Simulation summary

## Ba<sub>3</sub>In<sub>4</sub>Ge<sub>2</sub> (C2/m)
HISS results
DOS near E<sub>F</sub> (about ±0.2 eV): 0.127 states/eV per atom

## HfNb3N4 (Pmmm), on the lattice of HfZr3N4
LDA results
DOS near E<sub>F</sub> (about ±0.2 eV): 0.498 states/eV per atom

## Ba<sub>2</sub>PtCuSb<sub>2</sub> (P-6m2), +3% biaxial strain in the (0001) plane
LDA results
DOS near E<sub>F</sub> (about ±0.2 eV): 0.572 states/eV per atom